Task: estimate the PBEsol result for Zr2CN in Pmma, No. 51.
Answer: volume of the unit cell 97.94 Å³ and number of atoms in the cell 8

Q: What does r2SCAN give for Cd4BeSeTe4 in I-4m2?
A: The volume of the unit cell is 624.3 Å³ and the number of atoms in the cell is 20.

Task: estimate the HSE06 result for K2TeCl4I2 in I4/m.
Answer: volume of the unit cell (18 atoms) 657.0 Å³

Q: What does r2SCAN+rVV10 give for AgTa2F12 in P-1?
A: The volume of the unit cell is 208.9 Å³ and the number of formula units Z is 1.

Task: estimate the SevenNet-0 (machine-learned potential) result for Rb2SeCl3I3 in R3m, No. 160 (remark: doubtful: it relaxed to a cell whose proportions differ from the given one's by over 8%).
Answer: volume of the unit cell (hexagonal axes) 1014 Å³ and number of formula units Z 3

Q: What does PBE+D3(BJ) give for W2Mo2SSe7 in P3m1, No. 156?
A: The volume of the unit cell is 233.7 Å³, the number of atoms in the cell is 12 and the volume per atom is 19.47 Å³.

Q: What does r2SCAN give for PdZnIn in Pnma?
A: The volume of the unit cell is 203.9 Å³ and the number of atoms in the cell is 12.

Q: What does r2SCAN give for AuAs2 in Pnnm, No. 58?
A: The volume of the unit cell (6 atoms) is 126.2 Å³.

Task: estimate the SCAN result for cubic ZrC.
Answer: volume of the unit cell 104.2 Å³, number of atoms in the cell 8 and volume per atom 13.03 Å³

Q: What does r2SCAN give for K2NaNbO4 in P2_1/m, No. 11?
A: The volume of the unit cell (Z = 2) is 276.3 Å³ and the volume per atom is 17.27 Å³.

Task: estimate the SevenNet-0+D3(BJ) (machine-learned potential) result for SrTiO3 in Amm2, No. 38.
Answer: volume of the unit cell (10 atoms) 120.3 Å³

Q: What does HSE06+D3(BJ) give for ZrTeS4 in P2/m?
A: The volume of the unit cell (6 atoms) is 133.9 Å³.

Q: What does LDA give for CoCl2 in Fm-3m, No. 225 (remark: not the ground state)?
A: The volume of the unit cell is 202.7 Å³ and the number of formula units Z is 4.

Q: What does r2SCAN+rVV10 give for TaOF3 in Immm, No. 71?
A: The volume of the unit cell is 125.5 Å³ and the number of atoms in the cell is 10.

Task: estimate the HSE06+D3 result for Bi2I4O13 in P2_12_12_1, No. 19.
Answer: volume of the unit cell (76 atoms) 1157 Å³ and volume per atom 15.22 Å³

Q: What does HSEsol give for Na2Li2Sr2CaSi2N6 in Cm, No. 8?
A: The volume of the unit cell is 396.0 Å³ and the number of formula units Z is 2.